Within r²SCAN, Li$_3$GaGeO$_5$ [Pna2$_1$] is found to have a theoretical least direct gap slope with log volume of -2.43 eV and a hydrostatic bulk modulus of 84.2 GPa. Within r²SCAN+rVV10, ZnPo [P6$_3$mc] is found to have an electron density of states mass of 0.019 m_e, an effective density of conduction states at 300 K of 6.4e+16 per cm³, a distance to the next conduction band of 0.91 eV, a hole mass of 0.67 m_e, a hole density of states mass of 1.0 m_e and an effective density of valence states at 300 K of 2.6e+19 per cm³.